Task: estimate the r2SCAN + spin-orbit coupling result for AgCuZnGeTe4 (space group I-4) (remark: The undoped crystal's own electrons and holes change the coefficient by 10 μV/K or more up to 10²⁰ per cm³ at 300 K, up to 10²⁰ at 600 K and up to 10²⁰ at 900 K, and the second set's often at heavier doping and lower temperature too. Those values, of which some even have their sign reversed, hang on the overlap, and on giving electrons and holes the same relaxation time. r2SCAN can close a real gap. HSE06 gives these bands a gap of 0.19 eV).
Answer: undoped electrical conductivity over relaxation time along the a axis at room temperature 10 ×10¹⁸ per Ω m s, undoped electrical conductivity over relaxation time along the a axis at 600 K 12 ×10¹⁸ per Ω m s, undoped electrical conductivity over relaxation time along the a axis at 900 K 16 ×10¹⁸ per Ω m s, undoped conductivity σ along lattice vector c divided by scattering time τ at room temperature 8.5 ×10¹⁸ per Ω m s, undoped conductivity σ along lattice vector c divided by scattering time τ at 600 K 9.9 ×10¹⁸ per Ω m s and undoped conductivity σ along lattice vector c divided by scattering time τ at 900 K 12 ×10¹⁸ per Ω m s

Task: estimate the r2SCAN result for the (001) surface plane of TiIn2 (space group I41/amd, tetragonal).
Answer: specific surface energy 0.9 J/m^2

Q: What does r2SCAN+rVV10 give for Na3IBr6 (space group P21/c, monoclinic)?
A: The E_above_hull is 71 meV atom⁻¹, the energy of cohesion is 2.40 eV per atom, the calculated density is 3.69 g cm⁻³ and the E_form (SOC) is -1.025 eV per atom.

Q: What does r2SCAN+U give for Ba3Fe2AlO9 (space group P-3m1)?
A: The shortest Al–O bond length is 1.96 angstrom, the shortest Fe–O bond length is 1.97 angstrom and the shortest Ba–O bond length is 2.79 angstrom.

Task: estimate the r2SCAN+rVV10 with HSE06 band edges result for a HoNiSb (110)/CuCl (110) heterostructure (remark: 4f levels left out).
Answer: valence band offset (HoNiSb relative to CuCl) 1.15 eV and conduction band offset (HoNiSb relative to CuCl) -0.803 eV

Task: estimate the r2SCAN result for Mg5HfPt6 (space group Cmmm, orthorhombic).
Answer: computed energy gap 0.0 eV

Task: estimate the r2SCAN result for BaMg4Al (space group Pmma).
Answer: L* value 87, CIE 1976 a* coordinate -1, CIELAB b* -2 and CIELAB chroma C* 2

Q: What does MACE-MPA-0 (machine-learned potential) give for CaOsRuO6 (space group P312) (on the lattice of SrOsRuO6)?
A: The lowest ω_opt(Γ) (< 0 if imaginary) is 67.75 cm⁻¹.

Q: What does r2SCAN with HSE06 band edges give for Co on Ge's site in Ag4HgGe2S7 (space group Cc) (site 4a at 0.35 0.33 0.78, in the growth that favours it most)?
A: The E_form (E_F at midgap) is 1.03 eV.

Q: What does r2SCAN give for Y20Si12C (space group P2/m, monoclinic)?
A: The number of interstitial electrons per formula unit is 0.77.

Q: What does r2SCAN give for YAlGe2 (space group I4/mmm, tetragonal)?
A: The mean ε2 over 800–2500 nm (interband only, no Drude term) is 27.

Task: estimate the r2SCAN result for Y3PdCu2 (space group P4/mmm, tetragonal).
Answer: N(E_F) 0.68 per eV per atom